Simulation summary

Task: estimate the GGA-PBE result for CaHfIr2 [Fm-3m].
Answer: unit-cell volume (16 atoms) 291.7 Å³

Task: estimate the GGA-PBEsol result for LaTaO2S2 [R-3m].
Answer: unit-cell volume (hexagonal axes, Z = 3) 280.7 Å³ and volume per atom 15.59 Å³

Q: What does SevenNet-l3i5 (machine-learned potential) give for LaIr2Ga2 [I4/mmm]?
A: The unit-cell volume (10 atoms) is 192.6 Å³.

Q: What does HSE give for LiYSe2 [I41/amd]?
A: The unit-cell volume (16 atoms) is 371.0 Å³.

Task: estimate the r2SCAN+D3(BJ) result for ZrNbSn2Te8 [Pm].
Answer: unit-cell volume 378.7 Å³ and number of atoms in the cell 12

Task: estimate the r²SCAN result for ZrSi2C3 [Imm2].
Answer: unit-cell volume (Z = 2) 145.6 Å³ and volume per atom 12.14 Å³

Q: What does r2SCAN+U give for MnV2O5 [Cmcm]?
A: The unit-cell volume is 422.1 Å³ and the number of formula units Z is 4.

Q: What does r2SCAN-L give for Y3PSb2 [Fmmm]?
A: The unit-cell volume is 655.9 Å³ and the number of atoms in the cell is 24.

Task: estimate the MACE-MPA-0 (machine-learned potential) result for InB3AsPSb2 [I212121].
Answer: unit-cell volume 609.8 Å³, number of formula units Z 4 and volume per atom 19.05 Å³

Task: estimate the HSE result for CaLaRuCu [Amm2].
Answer: unit-cell volume (8 atoms) 188.0 Å³

Q: What does r²SCAN give for ZnSi2O5 [P21/c]?
A: The unit-cell volume is 853.8 Å³ and the number of atoms in the cell is 64.

Q: What does GGA-PBE give for Ge2N2O [Cmc21]?
A: The unit-cell volume (Z = 4) is 287.2 Å³.

Task: estimate the TPSS result for HfMo5 [P4/mmm].
Answer: unit-cell volume 98.26 Å³ and number of formula units Z 1

Task: estimate the HSE06+D3 result for Zr2TiS6 [C2/m].
Answer: unit-cell volume 395.8 Å³ and number of formula units Z 2

Q: What does DFT-LDA give for CaPt3B2 [P6/mmm]?
A: The unit-cell volume (Z = 1) is 80.69 Å³.

Task: estimate the GGA-PBE result for MnSe [R-3m].
Answer: unit-cell volume (hexagonal axes, 6 atoms) 118.0 Å³